Computed values

- potassium dimolybdate (K2Mo2O7) (space group P-1): DFT (r2SCAN) isochoric heat capacity (50 K) 56 J/(mol K), isochoric heat capacity (100 K) 114 J/(mol K), isochoric heat capacity (200 K) 178 J/(mol K), isochoric heat capacity (298 K) 210 J/(mol K), isochoric heat capacity (600 K) 252 J/(mol K), isochoric heat capacity (1000 K) 265 J/(mol K)
- PrZnSbO (space group P4/nmm): DFT (r2SCAN) isochoric heat capacity (50 K) 34.8 J/(mol K), isochoric heat capacity (100 K) 62.0 J/(mol K), isochoric heat capacity (200 K) 84.0 J/(mol K), isochoric heat capacity (298 K) 91.6 J/(mol K), isochoric heat capacity (600 K) 97.6 J/(mol K), isochoric heat capacity (1000 K) 98.8 J/(mol K)
- SnZrTe (space group P4/nmm): DFT (r2SCAN) isochoric heat capacity (50 K) 27.3 J/(mol K), isochoric heat capacity (100 K) 54.9 J/(mol K), isochoric heat capacity (200 K) 69.0 J/(mol K), isochoric heat capacity (298 K) 72.0 J/(mol K), isochoric heat capacity (600 K) 74.1 J/(mol K), isochoric heat capacity (1000 K) 74.7 J/(mol K)
- ScAsS3 (space group Pnma): r2SCAN+rVV10 isochoric heat capacity (50 K) 25.5 J/(mol K), isochoric heat capacity (100 K) 61.5 J/(mol K), isochoric heat capacity (200 K) 100.0 J/(mol K), isochoric heat capacity (298 K) 112.5 J/(mol K), isochoric heat capacity (600 K) 121.5 J/(mol K), isochoric heat capacity (1000 K) 123.5 J/(mol K)
- Ni3Ti-type Pd3Ti: DFT (r2SCAN) isochoric heat capacity (50 K) 27.6 J/(mol K), isochoric heat capacity (100 K) 66.4 J/(mol K), isochoric heat capacity (200 K) 89.2 J/(mol K), isochoric heat capacity (298 K) 94.8 J/(mol K), isochoric heat capacity (600 K) 98.4 J/(mol K), isochoric heat capacity (1000 K) 99.2 J/(mol K)
- CrGaS3 (space group C2/c): DFT (r2SCAN) isochoric heat capacity (50 K) 20.5 J/(mol K), isochoric heat capacity (100 K) 55.5 J/(mol K), isochoric heat capacity (200 K) 95.5 J/(mol K), isochoric heat capacity (298 K) 109.5 J/(mol K), isochoric heat capacity (600 K) 120.5 J/(mol K), isochoric heat capacity (1000 K) 123.0 J/(mol K)
- CaZnFe(AsO4)2(O2) (space group P-1): r2SCAN+U isochoric heat capacity (50 K) 46 J/(mol K), isochoric heat capacity (100 K) 125 J/(mol K), isochoric heat capacity (200 K) 225 J/(mol K), isochoric heat capacity (298 K) 278 J/(mol K), isochoric heat capacity (600 K) 340 J/(mol K), isochoric heat capacity (1000 K) 360 J/(mol K)
- rhombohedral chromium(III) bromide (CrBr3): r2SCAN+U+rVV10 isochoric heat capacity (50 K) 35.6 J/(mol K), isochoric heat capacity (100 K) 67.2 J/(mol K), isochoric heat capacity (200 K) 88.4 J/(mol K), isochoric heat capacity (298 K) 94.4 J/(mol K), isochoric heat capacity (600 K) 98.4 J/(mol K), isochoric heat capacity (1000 K) 99.2 J/(mol K) [experiment: heat capacity = 96.4 J/(mol K) (298.15 K)]